Simulation summary

## FeNi5Zn4 intermetallic (space group P4/mmm)
DFT-r2SCAN results
unit-cell volume: 115.5 Å³
number of formula units Z: 1
volume per atom: 11.55 Å³

## HfZr2BC (space group C2/c)
DFT-HSE06 results
unit-cell volume (20 atoms): 321.4 Å³

## ordered In0.25Ga0.75Sb (space group P-4m2)
OFR2 results
cell volume V: 236.8 Å³
number of atoms in the cell: 8

## vanadium bromide VBr2 (space group R-3m)
r²SCAN+rVV10 results
volume of the unit cell (hexagonal axes): 227.0 Å³
number of formula units Z: 3

## paraguanajuatite (Bi2Se3)
LAK results
cell volume (hexagonal axes): 478.9 Å³
number of atoms in the cell: 15

## barium strontium iodide BaSrI4 (space group P2/m)
r²SCAN+rVV10 results
unit cell volume: 289.3 Å³
number of formula units Z: 1

## scandium indium aluminum nitride Sc3In2Al2N7 (space group R3m)
r²SCAN+D3(BJ)-ATM results
volume of the unit cell (hexagonal axes): 452.0 Å³
number of atoms in the cell: 42

## Ba6PtBi2 intermetallic (space group Immm)
r²SCAN+rVV10 results
conventional cell volume (36 atoms): 1479 Å³

## ordered Zr0.75Ti0.25O2 (space group Amm2)
MACE-MPA-0+D3(BJ) (machine-learned potential) results
conventional cell volume: 268.6 Å³
number of atoms in the cell: 24

## Ta4Nb3 (space group P6/mmm)
DFT-HSE06 results
cell volume: 128.7 Å³
number of atoms in the cell: 7
volume per atom: 18.38 Å³

## K1 Li2 Na2 Rb3 Te4 (space group Fmm2)
DFT-HSE06 results
unit cell volume: 1666 Å³
number of formula units Z: 4

## holmium copper germanide HoCuGe (space group P63/mmc)
DFT-r2SCAN results
cell volume (6 atoms): 112.0 Å³
volume per atom: 18.67 Å³

## C12H4F4I2O2 (space group P-1)
optPBE-vdW results
remark: doubtful: the cell isn't fully relaxed
unit cell volume (Z = 1): 337.4 Å³

## yttrium cobalt ruthenium silicide Y2Co3RuSi4 (space group P-4m2)
PET-OMat-S (machine-learned potential) results
unit cell volume (10 atoms): 152.4 Å³

## Cd7 S4 Te3 (space group Imm2)
SOGGA results
cell volume: 788.4 Å³
number of atoms in the cell: 28

## NiAs-type SnCu (space group P63/mmc)
MACE-MPA-0 (machine-learned potential) results
cell volume (Z = 2): 77.47 Å³

## B1 C1 Ir2 (space group P-6m2)
SevenNet-l3i5 (machine-learned potential) results
unit cell volume: 176.7 Å³
number of atoms in the cell: 16

## MgAgBi intermetallic (space group F-43m)
DFT-PBEsol results
volume of the conventional unit cell (Z = 4): 291.9 Å³

## CoNi6Ga intermetallic (space group P-6m2)
DFT-PBEsol results
conventional cell volume (Z = 4): 342.1 Å³
volume per atom: 10.69 Å³

## In2 Se1 Te1 (space group P63mc)
HSE06+D3 results
volume of the unit cell: 266.8 Å³
number of formula units Z: 2

## TiHg intermetallic (space group P4/mmm)
DFT-r2SCAN results
volume of the conventional unit cell (2 atoms): 37.10 Å³

## tungsten aluminum indium oxide W2AlInO8 (space group Cm)
PET-OMat-S (machine-learned potential) results
remark: doubtful: it relaxed to a cell whose proportions differ from the given one's by over 8%
cell volume: 277.2 Å³
number of formula units Z: 2

## ScAlN2 (space group P4/mmm)
DFT (LDA) results
volume of the unit cell (4 atoms): 38.71 Å³

## nickel zinc antimonide Ni9ZnSb2 (space group P4/mmm)
DFT-PBEsol results
unit cell volume: 142.9 Å³
number of atoms in the cell: 12
volume per atom: 11.91 Å³

## β-Li3PO4
DFT-PBE results
volume of the unit cell (16 atoms): 158.8 Å³

## cubic K3AlF6
DFT-r2SCAN results
unit cell volume (Z = 4): 624.4 Å³

## RbK4CuAs2 (space group R-3m)
DFT-PBEsol results
conventional cell volume (hexagonal axes, Z = 3): 737.8 Å³

## Cu2RhO2(SeO4) (space group C2/c)
DFT-r2SCAN results
conventional cell volume: 443.2 Å³
number of formula units Z: 4

## magnesium palladium arsenide MgPd2As (space group Cmcm)
CHGNet 0.3.0 (machine-learned potential) results
remark: doubtful: it relaxed to a cell whose proportions differ from the given one's by over 8%
unit-cell volume (16 atoms): 266.9 Å³

## B2 S1 Se1 (space group R3m)
rev-vdW-DF2 results
volume of the unit cell (hexagonal axes): 179.4 Å³
number of formula units Z: 3
volume per atom: 14.95 Å³

## Sr2CaAg3 intermetallic (space group P-3m1)
PET-OMAD-S (machine-learned potential) results
volume of the conventional unit cell: 323.7 Å³
number of formula units Z: 2

## NbMo2Te6 (space group P-6m2)
rev-vdW-DF2 results
conventional cell volume: 239.8 Å³
number of formula units Z: 1
volume per atom: 26.64 Å³